Computed values

1. NiNpF₆ (space group #225): r2SCAN+U calculated band gap 2.88 eV
2. podlesnoite (BaCa₂(CO₃)₂F₂), (100) facet, BaF₂ termination above CaO, from the bulk band edges: r2SCAN surface electron affinity (EA) 0.10 eV
3. RbLi₂F₃ (space group #71): SevenNet-l3i5 (machine-learned potential) mean atomic volume 13.1 A^3/atom
4. PdHgCu₃ (space group #15): MACE-MPA-0 (machine-learned potential) E_form 0.00 eV/atom
5. Ag₂NiGaF₈ (space group #65), (010) facet, 7.4 Å film: PBEsol+DMFT largest paramagnetic-state d-shell local moment at long times 1.900 Bohr magnetons, maximum instantaneous local moment of a d shell 1.926 Bohr magnetons
6. PbZr0.25Sn0.75O3/PbSnO3 on PbZr0.25Sn0.75O3(001): a dielectric-dependent hybrid+SOC valence band lineup (first layer measured from the second layer) 0.026 eV, calculated energy gap of the first layer 3.789 eV, calculated energy gap of the second layer 3.037 eV
7. Ca₃Mg₄Ge₄ (space group #71): r2SCAN Bader partial charge averaged over Ca sites 1.36 e, Bader partial charge averaged over Mg sites 1.49 e, Bader partial charge averaged over Ge sites -2.51 e
8. ErMn₁₂ (space group #119): r2SCAN Mn–Mn nearest-neighbor distance 2.51 angstrom, minimum erbium–manganese bond distance d_min 3.11 angstrom
9. ordered Hf₀.₅Zr₀.₅Ni₃ (space group #194): r2SCAN ε″ (interband, 3 eV) 22, ε″ (interband, 5 eV) 8.1
10. NbRh on an a-Al₂O₃ substrate: r2SCAN (remark: a learned potential made the glass; this method failed a lab check: effective work function on HfO₂) metal gate effective work function 4.20 eV
11. CsMo₃Cl₇ (space group #163), (0001) facet: r2SCAN+U+rVV10 (remark: perhaps lowered by a distortion) surface energy γ 0.21 J/m^2
12. Ba₂MgAs₂ (space group #36), at 600 K: r2SCAN+rVV10 lattice thermal conductivity 1.1 W/m·K, lattice thermal conductivity κl in the absence of isotopic disorder 1.1 W/m·K, phonon thermal conductivity for a grain size of 100 nm 0.82 W/m·K, phononic thermal diffusivity 0.83 mm²/s, ρc_v 1.27 MJ/(m³ K), specific-heat-weighted anharmonic phonon linewidth in percent of frequency 4.0
13. Sr3Pd4Sb4 (space group Pmmm): r2SCAN+rVV10 real permittivity ε′ at 633 nm 1.7, ε2 at 633 nm 11
14. LiBaPaSe₃ (space group #11): r2SCAN+rVV10 Js 0.13 T, Fermi-level spin polarization 35 %
15. RbLuZnO3 (space group Cmcm): r2SCAN Bader partial charge averaged over Rb sites 0.85 e, Bader partial charge averaged over Lu sites 2.16 e, Bader partial charge averaged over Zn sites 1.14 e, Bader partial charge averaged over O sites -1.39 e
16. Y₂CuFeO₆ (space group #14), (101̄) facet, 2 O termination above O: r2SCAN+U E − E_VBM of occupied surface states 0.24 eV, surface LUMO depth below the bulk conduction band minimum 0.10 eV, half the trace of the surface stress tensor (tensile positive) 2.6 N/m
17. Ba₂BeP₂ (space group #72), at 600 K: r2SCAN+rVV10 ω at 50% κph accumulation 45 cm^-1, ω at 90% κph accumulation 111 cm^-1
18. CuIn₈As₇S₃₂ (space group #82): r2SCAN+rVV10 largest atomic magnetic moment 0.32 Bohr magnetons, Js 0.00 T, FM stabilisation energy against the most favourable competing order -2 meV per magnetic atom
19. SrTh2H6 (space group Immm): r2SCAN density 7.22 g/cm³, E_hull (compound itself excluded from the hull) -9 meV/atom, cohesive energy 3.68 eV/atom, N(EF) 0.25 per eV per atom
20. InAuO₂ (space group #194): SCAN mean atomic volume 14.7 A^3/atom
21. MgCu₄Bi (space group #216): r2SCAN ε″ (interband, 0.5 eV) 7.6, ε″ (interband, 0.75 eV) 48, ε″ (interband, 1 eV) 56, ε″ (interband, 1.25 eV) 48, ε″ (interband, 1.5 eV) 39, ε″ (interband, 2 eV) 22
22. SrNiIrO₆ (space group #149): r2SCAN+U magnitude of CQ(Ni) 0.646 MHz, highest Ni NQR frequency 0.360 MHz, EFG tensor eigenvalue Vzz for O -7.88 ×10²¹ V/m², quadrupole asymmetry parameter for oxygen 0.76, magnitude of CQ(O) 4.88 MHz, highest O NQR frequency 1.34 MHz
23. α-Pt₂Si, reaction: emptying_Si: the RPA on a reaction (on r2SCAN's orbitals) mean energy to give off all its Si as a solid by the RPA 1.99 eV per Si atom
24. Gd₂V₂O₇ (space group #2): r2SCAN+U (remark: the magnetic order is undecided) net spin moment 0.82 Bohr magnetons per atom
25. Cs₂MoS₄ (space group #62): r2SCAN+rVV10 first-order pressure coefficient of the electronic gap -35.5 meV/GPa, calculated bandgap volume deformation potential αV 0.61 eV, calculated change in the smallest direct energy gap per unit volumetric strain 0.61 eV, B 17.1 GPa
26. Na₂PbPuSe₄ (space group #10): HSE06 calculated Eg (direct) 0.79 eV
27. La₆CS₅ (space group #12): r2SCAN mean imaginary part of the interband dielectric function from 800 to 2500 nm 6.3
28. CrOF (space group #63): r2SCAN+U+rVV10 and HSE06 high-frequency dielectric constant 3.21, ε_ionic 2.92, RI 1.79, optical birefringence 0.426, R (below Eg) 0.080, electronic polarizability αe 3.82 Å³ per formula unit
29. AgMg₂AlO₄ (space group #121): PBEsol lowest zone-center optical phonon frequency (negative if imaginary) 92.40 cm^-1
30. MgGa2Te4 (space group I-4): r2SCAN and r2SCAN+rVV10 (remark: signs depend on the cell's orientation) EO coefficient r41 -5.10 pm/V, EO coefficient r63 -4.74 pm/V, EO coefficient r13 1.44 pm/V, EO coefficient r51 1.28 pm/V
31. Sr₂Pt₃SnGe₄ (space group #115): r2SCAN EFG tensor eigenvalue Vzz for Sr 2.26 ×10²¹ V/m², quadrupole asymmetry parameter for strontium 0.82, magnitude of CQ(Sr) 16.7 MHz, highest Sr NQR frequency 2.62 MHz, EFG tensor eigenvalue Vzz for Sn -17.2 ×10²¹ V/m², quadrupole asymmetry parameter for tin 0.00
32. F-43m InP(110) on I-42d ZnSnAs2(110): r2SCAN+rVV10 with HSE06 band edges (remark: not checked against measurements) valence band lineup (film measured from the substrate) -0.52 eV, conduction band lineup (film measured from the substrate) 0.22 eV